Computed values

| Formula | Space group | Theory | Result |
|---|---|---|---|
| BaMnS3 | P63/mmc | GGA-PBEsol | unit cell volume (10 atoms) 207.8 Å³ |
| Ac2RuSiAs | P4/nmm | r²SCAN | unit cell volume 278.4 Å³; number of atoms in the cell 10 |